First-principles data

SrScSi4N7 in P63mc / r2SCAN / rms displacement along one axis at 298 K (Sr) 0.082 Å / rms displacement along one axis at 298 K (Sc) 0.058 Å / rms displacement along one axis at 298 K (Si) 0.053 Å / rms displacement along one axis at 298 K (N) 0.069 Å